With PBEsol, we obtain for orthorhombic Cu₃Al in Pmm2, no. 25 a unit cell volume (4 atoms) of 48.17 Å³.
With PBEsol, we obtain for hexagonal Ti₂SbTe in P-6m2, no. 187 a unit cell volume (Z = 1) of 84.28 Å³.